DFT results

Compound & Space group & Functional & DOS near EF (about ±0.2 eV) [states/eV per atom] \\
\hline
rhombohedral PdPt₂Sb₂ & No. 166 & r²SCAN & 0.355 \\